DFT results

## monoclinic BiRbO2 in C2/c, (010) facet
band alignment (HSE06, as a correction to r²SCAN+rVV10) results
margin for making hydrogen at pH 7 by HSE06: 2.84 eV
margin for making oxygen at pH 7 by HSE06: -1.11 eV
limiting margin for splitting neutral water by HSE06 at the most stable face: -1.11 eV

## tetragonal MnNi2Sb in P4_2/mmc
PET-OMat-S (machine-learned potential) results
bulk modulus: 121 GPa

## tetragonal Y4SbSe3 in I4/mmm
r²SCAN+rVV10 results
permittivity at 633 nm (ε1): -0.57
permittivity at 633 nm (ε2): 1.7

## trigonal yttrium oxyselenide in P-3m1
PBEsol, with the gap widened to HSE06's results
electronic permittivity with the gap widened to HSE06's: 5.0
static permittivity with the gap widened to HSE06's: 14.2